Task: estimate the DFT-r2SCAN result for Ru2ZnGe in P4/mmm.
Answer: magnetisation 0.14 T and spin polarisation at Fermi level -46 %

Task: estimate the DFT-PBEsol result for Ru4CuAl5 in P-6m2.
Answer: density of states within about 0.2 eV of the Fermi level 0.498 states/eV per atom, shear modulus (Hill average) 99.91 GPa, Young's modulus (Hill average) 253.2 GPa, elastic constant C11 291.5 GPa, elastic constant C12 97.04 GPa and elastic constant C13 132.9 GPa

Task: estimate the DFT-HSE06 result for Y on the Sn site in YSnF7 in P21/c (remark: further charges may be stable).
Answer: transition level above valence band (0/-1) 1.60 eV and transition level below conduction band (0/-1) 6.07 eV

Task: estimate the MACE-MPA-0 (machine-learned potential) result for MnFe4Pt2Ni in P2/m (P2/m order).
Answer: bulk modulus 168 GPa